DFT results

1. fluorite CeO2, Tm replacing Ce: DFT-HSE06 (remark: 4f levels left out) transition level above valence band (+2/+1) 1.06 eV, transition level below conduction band (+2/+1) 2.45 eV, transition level above valence band (+1/-1) 1.26 eV, transition level below conduction band (+1/-1) 2.25 eV
2. LiZn(CO3)(OH) [#31], interstitial Zn: DFT-HSE06 (remark: further charges may be stable) transition level above valence band (+2/0) 3.66 eV, transition level below conduction band (+2/0) 2.26 eV, transition level above valence band (0/-2) 5.26 eV, transition level below conduction band (0/-2) 0.67 eV
3. BiCdS2Br [C2/m], Cd on Bi's site: r2SCAN with HSE06 band edges transition level above valence band (+1/0) 0.48 eV, transition level below conduction band (+1/0) 2.10 eV, transition level above valence band (0/-1) 0.51 eV, transition level below conduction band (0/-1) 2.07 eV
4. double perovskite Ca2INaO6, interstitial O: r2SCAN with HSE06 band edges transition level above valence band (+2/+1) 0.45 eV, transition level below conduction band (+2/+1) 4.44 eV, transition level above valence band (+1/0) 1.40 eV, transition level below conduction band (+1/0) 3.49 eV, transition level above valence band (0/-1) 3.86 eV, transition level below conduction band (0/-1) 1.03 eV
5. LaO9Ta3 [#62], W replacing Ta, site 4a: 0 0 0: DD-RSH-CAM (remark: further charges may be stable) transition level above valence band (+1/0) 3.29 eV, transition level below conduction band (+1/0) 1.99 eV, transition level above valence band (0/-1) 3.89 eV, transition level below conduction band (0/-1) 1.39 eV, transition level above valence band (-1/-2) 4.66 eV, transition level below conduction band (-1/-2) 0.62 eV
6. Ca4O9Ta2 [#14], N replacing O, 4e Wyckoff site, (x, y, z) = (0.48, 0.21, 0.22): r2SCAN with HSE06 band edges (remark: further charges may be stable) transition level above valence band (+3/+2) 1.21 eV, transition level below conduction band (+3/+2) 4.37 eV, transition level above valence band (+2/+1) 2.04 eV, transition level below conduction band (+2/+1) 3.54 eV, transition level above valence band (+1/0) 2.13 eV, transition level below conduction band (+1/0) 3.45 eV
7. HfZrO4 [Pc], Si on Hf's site next to Sr on Hf's site, an ordered alloy: DFT-HSE06 (remark: the host may rearrange around Si_Hf–Sr_Hf(0)) transition level above valence band (0/-2) 1.64 eV, transition level below conduction band (0/-2) 3.95 eV
8. 4H-SiC [P63mc], P on C's site next to S on C's site: DFT-r2SCAN transition level above valence band (+3/+2) 1.67 eV, transition level above valence band (+2/+1) 1.98 eV, transition level above valence band (+1/0) 2.57 eV
9. foordite Nb2O6Sn, Ni replacing Nb: DFT-HSE06 (remark: further charges may be stable) transition level above valence band (-2/-3) 0.46 eV, transition level below conduction band (-2/-3) 2.04 eV
10. CaAl4S7 [Pmn21], Ca vacancy: r2SCAN with HSE06 band edges (remark: further charges may be stable) transition level above valence band (+2/-1) 1.15 eV, transition level below conduction band (+2/-1) 3.37 eV, transition level above valence band (-1/-2) 1.67 eV, transition level below conduction band (-1/-2) 2.85 eV
11. AlGaP2 [#115], P vacancy defect: DFT-HSE06 (remark: further charges may be stable) transition level above valence band (+3/+1) 0.29 eV, transition level below conduction band (+3/+1) 1.99 eV, transition level above valence band (+1/-1) 1.53 eV, transition level below conduction band (+1/-1) 0.76 eV
12. lanthanum-oxygen glass (40 at.% La and 60 at.% O), Ru replacing La, site-averaged: DFT-HSE06 (remark: this method failed its lab check; a learned potential made the glass) transition level above valence band (+3/+2) 0.62 eV, transition level below conduction band (+3/+2) 4.16 eV, transition level above valence band (+2/+1) 2.03 eV, transition level below conduction band (+2/+1) 2.75 eV, transition level above valence band (+1/0) 2.38 eV, transition level below conduction band (+1/0) 2.40 eV